| compound | symmetry | method | result |
|---|---|---|---|
| NbV3O8 | Cm | r2SCAN+U | mean atoms-in-molecules (AIM) charge on Nb 2.86 e; mean atoms-in-molecules (AIM) charge on V 2.13 e; mean atoms-in-molecules (AIM) charge on O -1.16 e |
| CrCo₅Al₄ | P4/mmm, no. 123 | DFT-r2SCAN | mean atoms-in-molecules (AIM) charge on Cr 0.67 e; mean atoms-in-molecules (AIM) charge on Co -1.73 e; mean atoms-in-molecules (AIM) charge on Al 2.00 e |
| Cu₂GaS₃ | Imm2, no. 44 | DFT-r2SCAN | mean atoms-in-molecules (AIM) charge on Cu 0.61 e; mean atoms-in-molecules (AIM) charge on Ga 1.28 e; mean atoms-in-molecules (AIM) charge on S -0.84 e |
| Mg₂IrSi | P6₃/mmc, no. 194 | DFT-r2SCAN | mean atoms-in-molecules (AIM) charge on Mg 1.56 e; mean atoms-in-molecules (AIM) charge on Ir -3.45 e; mean atoms-in-molecules (AIM) charge on Si 0.32 e |
| FeZn₅ | Cmmm, no. 65 | DFT-r2SCAN | mean atoms-in-molecules (AIM) charge on Fe 0.11 e; mean atoms-in-molecules (AIM) charge on Zn -0.02 e |
| BaMg2InSn | P4/nmm | DFT-r2SCAN | mean atoms-in-molecules (AIM) charge on Ba 1.22 e; mean atoms-in-molecules (AIM) charge on Mg 1.39 e; mean atoms-in-molecules (AIM) charge on In -1.35 e; mean atoms-in-molecules (AIM) charge on Sn -2.64 e |
| (PCl₄)(ICl₂) | P4̄2₁m, no. 113 | r2SCAN+rVV10 | mean atoms-in-molecules (AIM) charge on P 2.90 e; mean atoms-in-molecules (AIM) charge on I 0.31 e; mean atoms-in-molecules (AIM) charge on Cl -0.53 e |
| Ca₄CdSe₅ | R3̄m, no. 166 | r2SCAN+rVV10 | mean atoms-in-molecules (AIM) charge on Ca 1.50 e; mean atoms-in-molecules (AIM) charge on Cd 0.93 e; mean atoms-in-molecules (AIM) charge on Se -1.38 e |
| Ba₂NF | Fd3̄m, no. 227 | DFT-r2SCAN | mean atoms-in-molecules (AIM) charge on Ba 1.38 e; mean atoms-in-molecules (AIM) charge on N -1.86 e; mean atoms-in-molecules (AIM) charge on F -0.90 e |
| YMg₄Zn₂ | P4₂/mnm, no. 136 | DFT-r2SCAN | mean atoms-in-molecules (AIM) charge on Y 1.58 e; mean atoms-in-molecules (AIM) charge on Mg 1.27 e; mean atoms-in-molecules (AIM) charge on Zn -3.17 e |
| SbP4O12 | P21 | DFT-r2SCAN | mean atoms-in-molecules (AIM) charge on Sb 2.69 e; mean atoms-in-molecules (AIM) charge on P 3.88 e; mean atoms-in-molecules (AIM) charge on O -1.52 e |
| C8H10Br3Cu2NO2 | P-1 | r2SCAN+rVV10 | mean atoms-in-molecules (AIM) charge on N -1.34 e; mean atoms-in-molecules (AIM) charge on H 0.11 e; mean atoms-in-molecules (AIM) charge on Cu 0.48 e; mean atoms-in-molecules (AIM) charge on C 0.42 e; mean atoms-in-molecules (AIM) charge on O -1.19 e; mean atoms-in-molecules (AIM) charge on Br -0.57 e |